compound	space group	case	functional	remark	result
tetragonal LaPtAl<sub>2</sub>Ge	I4mm	-	DFT-r2SCAN	-	minimum platinum–aluminum bond distance d<sub>min</sub> 2.45 Å; minimum platinum–germanium bond distance d<sub>min</sub> 2.50 Å; minimum lanthanum–germanium bond distance d<sub>min</sub> 3.16 Å
AsTeF	P63mc	-	SOGGA	-	cell volume per atom 21 A^3/atom
orthorhombic ordered In<sub>0.5</sub>Ga<sub>0.5</sub>N	Pmc2<sub>1</sub>	-	DFT-r2SCAN	-	maximum longitudinal piezoelectric coefficient e<sub>33</sub>* 1.01 C/m2; max. longitudinal piezo coefficient d 4.9 pC/N; largest shear component of the piezoelectric strain tensor 7.2 pC/N; absolute value of the hydrostatic piezoelectric charge coefficient 0.1 pC/N; largest longitudinal open-circuit electric field per unit uniaxial stress 41.9 mV m/N; max. thickness-mode k² 2.9 %
orthorhombic Ba<sub>6</sub>Ag<sub>5</sub>Bi	Immm	-	DFT-r2SCAN	-	Bi-site V<sub>zz</sub> -3.44 ×10²¹ V/m²; quadrupole asymmetry parameter for bismuth 0.76; abs(C<sub>Q</sub>) for Bi 35.1 MHz; highest ν<sub>NQR</sub>(Bi) 5.57 MHz
monoclinic ordered K<sub>1.5</sub>Na<sub>0.5</sub>AuAs	Pm	-	r2SCAN+rVV10	-	electron density-of-states effective mass 0.40 mₑ; effective density of states in the conduction band at 300 K 6.4e+18 per cm³; energy offset of the second conduction band from the first 0.57 eV; valence-band hole effective mass 1.8 mₑ; hole DOS effective mass 1.9 mₑ; effective density of states at the valence band edge at 300 K 6.4e+19 per cm³
orthorhombic SrAgGa<sub>2</sub>	Cmcm	-	DFT-r2SCAN	-	Sr-site V<sub>zz</sub> 1.99 ×10²¹ V/m²; quadrupole asymmetry parameter for strontium 0.58; abs(C<sub>Q</sub>) for Sr 14.7 MHz; highest ν<sub>NQR</sub>(Sr) 2.38 MHz; Ag-site V<sub>zz</sub> -5.34 ×10²¹ V/m²; quadrupole asymmetry parameter for silver 0.89
tetragonal CaY<sub>2</sub>GeC	P4/mmm	-	DFT-r2SCAN	-	enthalpy of formation -0.6 eV per atom
tetragonal gallium arsenide (GaAs)	P4<sub>2</sub>/mnm	electrons	HSE06 with spin–orbit coupling	-	maximum S²σ/τ at 300 K 10 ×10¹⁰ W/(m K² s); maximum S²σ/τ at 600 K 36 ×10¹⁰ W/(m K² s); maximum S²σ/τ at 900 K 72 ×10¹⁰ W/(m K² s)
rhombohedral KLi<sub>4</sub>NBr<sub>2</sub>	R-3m	-	PBE0-1/3	-	min. optical phonon freq. at Γ (imag. as negative) 68.01 1/cm
Tl3MgIn3Br8	R-3m	-	r2SCAN+rVV10	-	enthalpy of formation -1.0 eV per atom
La2Hf2O5S2	I4/mmm	at 300 K	DFT-r2SCAN	-	lattice thermal conductivity 9.7 W/(m K); lattice thermal conductivity without isotope scattering 9.7 W/(m K); κ<sub>lat</sub> (grain size 100 nm) 5.8 W/(m K); thermal diffusivity α (lattice only) 4.9 mm²/s; volumetric heat capacity at constant volume 1.96 MJ/(m³ K); C<sub>v</sub>-weighted anharmonic phonon linewidth as % of frequency 1.6
Ge<sub>37</sub>As<sub>30</sub>S<sub>33</sub> glass (at.%)	-	-	r2SCAN+rVV10	a learned potential made the glass	isochoric specific heat capacity from harmonic phonons at 100 K 0.245 J g⁻¹ K⁻¹; isochoric specific heat capacity from harmonic phonons at 150 K 0.313 J g⁻¹ K⁻¹; isochoric specific heat capacity from harmonic phonons at 200 K 0.350 J g⁻¹ K⁻¹; isochoric specific heat capacity from harmonic phonons at 250 K 0.371 J g⁻¹ K⁻¹; isochoric specific heat capacity from harmonic phonons at 300 K 0.383 J g⁻¹ K⁻¹; isochoric specific heat capacity from harmonic phonons at 400 K 0.397 J g⁻¹ K⁻¹